Computed values

* triclinic C15H10N2OS (#2): r2SCAN+rVV10 mean Bader basin volume V_Bader of C 10.3 Å³, mean Bader basin volume V_Bader of H 6.3 Å³, mean Bader basin volume V_Bader of O 13.5 Å³, mean Bader basin volume V_Bader of N 24.0 Å³, mean Bader basin volume V_Bader of S 25.9 Å³